| compound | space group | case | theory | E_g used (HSE06+SOC) [eV] |
|---|---|---|---|---|
| Cu3 Se1 Ta1 Te3 | R3m, #160 | temperature: 600, bands: hse06, carriers: electrons, doping: 19 | r2SCAN's bands fitted to HSE06's (with spin-orbit coupling) | 1.66 |
| kesterite copper zinc silicon sulfide | I-4, #82 | - | r2SCAN's bands fitted to HSE06's (with spin-orbit coupling) | 3.18 |